{"formula": "orthorhombic BaYAgTe3", "sg": "Cmcm, no. 63", "xc": "HSE06", "complexity factor of the electrons in HSE06": 1.2, "electron mass in HSE06, in the lightest direction [mₑ]": 0.30, "electron mass in HSE06, in the heaviest direction [mₑ]": 0.97, "least vertical distance from the electrons' band to the next, near its edge, in HSE06 [eV]": 0.31, "assured complexity factor of the electrons in HSE06": 1.2, "assured density-of-states mass of the electrons in HSE06 [mₑ]": 0.62}